First-principles data

With r2SCAN, we obtain for Al on Y's site next to Hf on Y's site in cubic Y2O3 (space group Ia-3) a transition level above valence band (+2/+1) of 0.04 eV, a transition level above valence band (+1/0) of 4.25 eV and a transition level above valence band (0/-1) of 4.75 eV.